PtVSe4 in No. 8 | r²SCAN+rVV10 | monolayer total magnetic moment: 1 μB per formula unit | out-of-plane distance between a layer's outermost nuclei: 3.31 Å | bulk layer spacing d: 6.10 Å | distance of closest approach between atoms of different layers: 3.55 Å